With r²SCAN+rVV10, we obtain for Ga₄GeSb₂S in I4̄2m a volume of the conventional unit cell of 402.2 Å³ and a number of formula units Z of 2.

Calculations on SbOF in Pnma with r²SCAN+rVV10 yield a volume of the conventional unit cell of 172.7 Å³ and a number of formula units Z of 4.

With r²SCAN, we obtain for La₂Cu₂Se₃S in P2₁ a volume of the conventional unit cell (16 atoms) of 361.6 Å³ and a volume per atom of 22.60 Å³.

With MACE-MPA-0 (machine-learned potential), we obtain for rocksalt barium monosulfide in Fm3̄m a volume of the conventional unit cell of 270.0 Å³ and a number of atoms in the cell of 8.

With MS-PBEl, we obtain for RbNaAg₂Se₂ in P3̄m1 a volume of the conventional unit cell of 162.0 Å³ and a number of formula units Z of 1.

With GGA-PBEsol, we obtain for In2CoNiBi2 in R3m a volume of the conventional unit cell (hexagonal axes, Z = 3) of 377.7 Å³.

Calculations on Hg₂SiSe₄ in I4̄2m with SG4 yield a volume of the conventional unit cell (Z = 2) of 381.0 Å³.

With GGA-PBEsol, we obtain for La₂SbSe in R3̄m a volume of the conventional unit cell (hexagonal axes) of 364.8 Å³, a number of formula units Z of 3 and a volume per atom of 30.40 Å³.

Calculations on FeB-type HfSi in Pnma with SevenNet-0 (machine-learned potential) yield a volume of the conventional unit cell (Z = 4) of 137.6 Å³.

With GGA-PBE, we obtain for ScGaN₂ in P3m1 a volume of the conventional unit cell of 52.91 Å³ and a number of formula units Z of 1.

With PBE+U, we obtain for Fe₂GeO₅ in Cmc2₁ a volume of the conventional unit cell of 358.4 Å³, a number of atoms in the cell of 32 and a volume per atom of 11.20 Å³.

Calculations on ScFePt₆ in P4/mmm with r²SCAN yield a volume of the conventional unit cell (8 atoms) of 121.8 Å³.

Calculations on Pb₂GeI₆ in R3̄m with rVV10 yield a volume of the conventional unit cell (hexagonal axes, 27 atoms) of 1095 Å³.

Calculations on Pb17BiTi6O36 in Pm with r²SCAN+rVV10 yield a volume of the conventional unit cell of 1834 Å³, a number of atoms in the cell of 120 and a volume per atom of 15.28 Å³.

Calculations on RuNi2Cu2Al5 in P4mm with GGA-PBEsol yield a volume of the conventional unit cell (Z = 1) of 125.1 Å³ and a volume per atom of 12.51 Å³.

With B3LYP, we obtain for TlAsS₂ in P2₁/c (remark: it relaxed far from the starting structure) a volume of the conventional unit cell of 1075 Å³ and a number of atoms in the cell of 32.